DFT results

Mg3Ag2F8 (#12) | DFT-r2SCAN | ωLO,max 575 1/cm
HfAg3TlS4 (#215) | r2SCAN+rVV10 | closest Hf–S contact distance 2.39 Å | closest Ag–S contact distance 2.61 Å | closest Tl–S contact distance 2.99 Å
3R-gallium monoselenide, +1.6% uniaxial deformation along [11-20], cell otherwise fixed | rVV10 | lowest Γ-point phonon frequency excluding acoustic modes (imaginary reported as negative) 54.22 1/cm
TlKCs2Cl6 (#225) | r2SCAN+rVV10 | conduction-band density-of-states effective mass 0.61 mₑ | NC (300 K) 1.2e+19 cm⁻³ | E_CB2 − E_CB1 3.33 eV | effective hole mass 3.5 mₑ | density of states effective mass of holes 13 mₑ | 300 K effective density of valence-band states NV 1.2e+21 cm⁻³
SnFe3Mg4P16O48 (#2) | r2SCAN+U (remark: the magnetic order is undecided) | net magnetic moment μ 0.06 μ_B/atom
FeCsI3 (#15) | r2SCAN+U+rVV10 | dν/dP of the highest-wavenumber mode 7.0 cm-1/GPa | mode Grüneisen parameter γ(ω_max) 0.62 | minimum mode Grüneisen parameter for frequencies at or above 50 cm-1 0.5 | B 16 GPa
In2SeS2 (#169) | DFT-HSE06 | computed Eg 2.49 eV
Cs2ZnSi (Cmcm), -2% biaxial strain in the (001) plane | DFT (LDA) (remark: doubtful: the result may have an error that comes from the set-up or the analysis) | average electron effective mass 0.33 mₑ
Tb4N2Se3 (#12) | DFT-r2SCAN | electron Fröhlich coupling constant 1.66 | conduction-band polaron binding energy 62 meV | electron polaron effective mass 1.0 mₑ | hole polaron coupling constant (Froehlich alpha) 1.65 | h⁺ polaron binding energy 62 meV | hole polaron effective mass 1.1 mₑ
CuGe2P3 (#44) | DFT-r2SCAN | elastic compliance S11 at 0 K 7.68 1/TPa | elastic compliance S22 at 0 K 6.23 1/TPa | elastic compliance S33 at 0 K 9.80 1/TPa | elastic compliance S12 at 0 K -0.15 1/TPa | elastic compliance S13 at 0 K -3.52 1/TPa | elastic compliance S23 at 0 K -2.46 1/TPa
hafnium tungstate (HfW2O8) (#164) | r2SCAN+rVV10 | effective mass of holes in the a–b plane 3.7 mₑ | hole effective mass along [001] 5.4 mₑ
ZnMgSeS (#1) | B3LYP | computed minimum direct energy gap 3.276 eV
LaPt2In7 (I4/mmm) | DFT-r2SCAN | bulk modulus B0 80 GPa
YCsS2(10-11) surface (#166) | r2SCAN+rVV10 | γ_surf 0.61 J m-2
BiYPb3Se3 (#221) | r2SCAN+rVV10 | rigidity modulus 26 GPa | E-modulus 68 GPa
CaMg15Ge16AsN31 (P1) | DFT-r2SCAN | computed Eg 2.43 eV